{"compound": "LaMo2O8Y", "space_group": "#119", "method": "HSE06", "remark": "doubtful: it includes the strain energy of another functional's geometry", "alloy formation enthalpy from the I41/amd parent compounds LaMoO4 and YMoO4 [meV atom⁻¹]": 15.65}